First-principles data

PBE predicts that Pd₄SnPbGe₂ in Cc has a cell volume V of 609.7 Å³ and a number of atoms in the cell of 32.
r2SCAN+rVV10 predicts that AlIrSe3 in R3m has a cell volume V (hexagonal axes) of 331.1 Å³ and a number of atoms in the cell of 15.
PET-OMat-S (machine-learned potential) predicts that YMnIn in C2/m has a cell volume V (Z = 4) of 257.7 Å³.
PET-OMAD-S (machine-learned potential) gives InGa₃Al₃Sb₇ in Cm a cell volume V (Z = 2) of 828.6 Å³.
r²SCAN predicts that orthorhombic dichromium boride has a cell volume V (Z = 16) of 452.6 Å³.
PBEsol gives CuInSTe in I2₁2₁2₁ a cell volume V (16 atoms) of 398.6 Å³.
r2SCAN+rVV10 predicts that Ca₂Pd₃Ge in R3̄m has a cell volume V (hexagonal axes) of 331.7 Å³ and a number of atoms in the cell of 18.
r²SCAN gives Sn₆S₂SeTe₃ in C2/m a cell volume V (Z = 2) of 688.0 Å³.
PBEsol predicts that ScMoGe in P4/nmm has a cell volume V (Z = 2) of 103.5 Å³ and a volume per atom of 17.25 Å³.
LDA predicts that Ti₃Rh in Cmcm has a cell volume V of 235.4 Å³ and a number of formula units Z of 4.
PBEsol gives cubic Laves phase NpRu₂ a cell volume V of 397.3 Å³, a number of formula units Z of 8 and a volume per atom of 16.55 Å³.
PET-OMat-S (machine-learned potential) predicts that AlB2-type titanium diboride has a cell volume V of 25.71 Å³, a number of atoms in the cell of 3 and a volume per atom of 8.570 Å³.
PBEsol predicts that ordered W₀.₂₅Mo₀.₇₅N in P3̄m1 has a cell volume V of 78.69 Å³, a number of atoms in the cell of 8 and a volume per atom of 9.836 Å³.
PBE gives CrCoCu in Imm2 a cell volume V (Z = 2) of 67.21 Å³.
HSE06 predicts that IrSbP in P2₁/c has a cell volume V (12 atoms) of 219.8 Å³.
PET-MAD-S 1.6 (machine-learned potential) gives RbPbIClBr in Pmmm a cell volume V of 211.9 Å³ and a number of formula units Z of 1.
PBE0 predicts that BiMg2VO6 in Pnma has a cell volume V of 530.0 Å³ and a number of formula units Z of 4.
HSE06 gives germania in I4̄3m a cell volume V of 740.9 Å³ and a number of formula units Z of 12.
r2SCAN+rVV10 gives In₄Sn in I4/m a cell volume V of 259.7 Å³ and a number of atoms in the cell of 10.
r²SCAN gives Ba₂CdAsP in Ima2 a cell volume V of 637.3 Å³ and a number of formula units Z of 4.
r2SCAN+D3(BJ) predicts that W2VMoS2Te5Se in P1 has a cell volume V (12 atoms) of 278.0 Å³.
r2SCAN+rVV10 gives YTeSe in C2/m a cell volume V (12 atoms) of 368.5 Å³.
r2SCAN+rVV10 gives GeTe₂F₁₂ in Pnnm a cell volume V of 463.5 Å³ and a number of atoms in the cell of 30.
r²SCAN predicts that ScMgInSn in Pmmm has a cell volume V of 88.60 Å³, a number of formula units Z of 1 and a volume per atom of 22.15 Å³.
LDA predicts that Zn₆SSe₅ in P3m1 has a cell volume V (Z = 1) of 253.6 Å³.
r²SCAN gives CuAu-ordered copper indium sulfide in P4̄m2 a cell volume V (Z = 1) of 84.87 Å³ and a volume per atom of 21.22 Å³.
HISS predicts that Zn₅AgSi in P4/mmm has a cell volume V of 112.1 Å³ and a number of atoms in the cell of 7.
PBEsol gives Ca₄SnP in P4/mmm a cell volume V of 180.0 Å³ and a number of atoms in the cell of 6.
PET-OMAD-S (machine-learned potential) gives CaTlSbBr₆ in P312 a cell volume V of 322.9 Å³ and a number of atoms in the cell of 9.
LDA gives sodium tetraiodoindate in I4̄ (remark: doubtful: it relaxed to a cell whose proportions differ from the given one's by over 8%) a cell volume V of 495.5 Å³, a number of formula units Z of 2 and a volume per atom of 41.29 Å³.
PBE+D3(BJ) gives WVS₃Se in P3m1 a cell volume V of 210.7 Å³ and a number of atoms in the cell of 12.
PBEsol predicts that Ti₂Ag in I4/mmm has a cell volume V of 99.52 Å³ and a number of atoms in the cell of 6.